formula	space group	system	method	remark	result
AlF₃(011̄2) covered by Cd(0001)	-	-	r2SCAN+rVV10	this method failed a lab check: a work of adhesion's change between two substrates	work of separation 0.27 J/m2; work of adhesion (lesser of the work of separation and twice the metal surface energy) 0.27 J/m2; θc 114 °
PtTa	P4/mmm, No. 123	-	r2SCAN	-	density of states at the Fermi energy including spin-orbit interaction 0.49 per eV per atom; E_coh (SOC) 7.02 eV per atom
AgI₂Na	R3̄m, No. 166	element: Ag	r2SCAN+rVV10, harmonic	-	r2SCAN wavenumber of the lowest Γ-point optical phonon (negative when imaginary) 50 cm^-1; largest vibrational wavenumber at the Brillouin-zone centre (r2SCAN, LO shift omitted) 154 cm^-1; min. cell-doubling phonon freq. (r2SCAN, imaginary as negative) 28 cm^-1; phonon ω_min (r2SCAN, negative if imaginary, else 0) 0 cm^-1; upper limit of the r2SCAN phonon spectrum 185 cm^-1; first moment of the normalized r2SCAN phonon density of states 81 cm^-1
C₄Ta₄Y	I4/m, No. 87	-	r2SCAN	-	density of electronic states at εF 0.21 per eV per atom